Simulation summary

With PET-MAD, harmonic, on a structure that the potential relaxed and DFT didn't, we obtain for orthorhombic CaZn₃S₄ [No. 31] a MLIP ratio of the top to the bottom of the first phonon gap (1 if gapless) of 1, a zero-point energy from a machine-learned potential of 38.2 meV atom⁻¹ and a S_vib (298 K, MLIP) of 236.0 J/(mol K). With a learned potential, harmonic, on a structure that the potential relaxed and DFT didn't, we obtain for tetragonal TiWO₅ [No. 85] a MLIP ratio of the top to the bottom of the first phonon gap (1 if gapless) of 1.17, a zero-point energy from a machine-learned potential of 73.2 meV atom⁻¹ and a S_vib (298 K, MLIP) of 137.2 J/(mol K). With PET-MAD, harmonic, on a structure that the potential relaxed and DFT didn't, we obtain for tetragonal MgPNS₂ [No. 110] a MLIP ratio of the top to the bottom of the first phonon gap (1 if gapless) of 1.04, a zero-point energy from a machine-learned potential of 68.3 meV atom⁻¹ and a S_vib (298 K, MLIP) of 104.0 J/(mol K). Calculations on orthorhombic NiPtS₂ [No. 53] with PET-MAD, harmonic, on a structure that the potential relaxed and DFT didn't yield a MLIP ratio of the top to the bottom of the first phonon gap (1 if gapless) of 1.18, a zero-point energy from a machine-learned potential of 46.5 meV atom⁻¹ and a S_vib (298 K, MLIP) of 107.6 J/(mol K).